When electrons trapped by the film itself in a-Al3NO3 (mean over sites) is calculated with HSE06 hybrid DFT (remark: this method missed its lab check in oxides; a learned potential made the glass), the vertical CTL (-1 → 0) vs. VBM is 2.93 eV, the vertical defect level below Ec, charge state -1 to 0 is 1.64 eV, the vertical CTL (-2 → -1) vs. VBM is 2.43 eV and the vertical defect level below Ec, charge state -2 to -1 is 2.14 eV.